Calculated properties

- monoclinic GeSi3 (C2): r2SCAN meta-GGA unit cell volume 303.2 Å³, number of formula units Z 4
- GaAl2C (P63/mmc): r2SCAN+D4 unit-cell volume 105.2 Å³, number of atoms in the cell 8